When AlCo4Ti [#216] is calculated with r2SCAN meta-GGA, the states at the Fermi level is 1.04 per eV per atom. We ran HSE06 hybrid DFT on a Ti interstitial defect in amorphous zirconium-oxygen (33.3 at.% Zr and 66.7 at.% O) (remark: this method missed its lab check; a learned potential made the glass; only 3 of 6 sites gave a value) and found that its standard deviation over sites of the vertical level above valence band (charge +3 to +2) is 0.13 eV. When WKO3 [#63] is calculated with r2SCAN meta-GGA, the magnetic moment is 0.00 μB per atom. We ran MACE-MPA-0 (machine-learned potential) on bismuth niobate [#36] and found that its formation energy is -2.23 eV per atom. When AgZrTi [#107] is calculated with PET-OMat-S (machine-learned potential), the lowest optical phonon at the zone centre (negative if imaginary) is 114.6 cm⁻¹. When a missing Y atom in yttrium scandate [#73] (Wyckoff position 8d at (0.25, 0.03, 0), chemical potential limit that minimizes the defect formation energy) is calculated with r2SCAN with HSE06 band edges (remark: further charges may be stable), the formation energy with Fermi level in mid gap is 2.13 eV. When Pnnm Pd2B(010) on Pnma YScO3(001) is calculated with r2SCAN+rVV10, the shortest distance across is 2.14 Å and the interface dipole is 0.57 eV. When Cu2AgMn [#166] (at 10 gigapascals) is calculated with r2SCAN meta-GGA, the magnetic moment is 0.00 μB per atom. We ran r2SCAN meta-GGA on NbSb3O8 [#7] (remark: without LO-TO splitting) and found that its highest zone-center phonon is 861 cm⁻¹. When AuLaSrS3 [#63] is calculated with r2SCAN meta-GGA, the gap slope with pressure is 25.3 meV/GPa, the computed gap slope with log volume is -1.31 eV, the computed least direct gap slope with log volume is -1.31 eV and the hydrostatic bulk modulus is 51.7 GPa. We ran r2SCAN+rVV10 on Bi2SnAu4Sb [#139] and found that its electrons per atom (filled shells, Au 5d) is 9.6, its band centre from the Fermi level (filled shells, Au 5d) is -4.80 eV, its electrons per atom (filled shells, Sn 5s) is 1.8, its band centre from the Fermi level (filled shells, Sn 5s) is -7.03 eV, its electrons per atom (filled shells, Sn 5p) is 2.5 and its band centre from the Fermi level (filled shells, Sn 5p) is -3.45 eV. We ran r2SCAN shifted to the HSE06 gap on GaBaPO [#156] and found that its refractive index at 589 nm (across c) is 3.07 and its refractive index at 589 nm (along c) is 2.31. When Ga2PdCa2 [#12] is calculated with r2SCAN meta-GGA, the reflectance (450 nm) is 57 %, the reflectance (550 nm) is 58 %, the reflectance (633 nm) is 62 % and the reflectance (650 nm) is 62 %. When Nd3CuSnS7 [P63] is calculated with r2SCAN meta-GGA, the largest shear thickness coupling k2 is 25.8 %, the largest clamped film e31f is 1.72 C/m² and the largest harvesting figure is 15.8 GPa. We ran r2SCAN+rVV10 on Tl4TeS [#15] and found that its energy above hull is 32 meV/atom, its cohesive energy is 2.85 eV/atom, its density is 8.70 g/cm³ and its formation energy with spin-orbit coupling is -0.281 eV/atom. When Na2Se2 [P-62m] is calculated with r2SCAN+rVV10 shifted to the HSE06 gap, the computed onset above band gap is 2.76 eV, the onset of direct absorption at 10 per μm is 3.64 eV, the direct absorption at 589 nm is 0.44 per μm and the efficiency of an ideal solar cell 0.5 μm thick by direct absorption is 2.8 %.